- orthorhombic CrOF (Pmn21): the RPA on the spins' coupling (on r2SCAN+U's orbitals) RPA energy difference ΔE = E(AFM) − E(FM) -10 meV per magnetic atom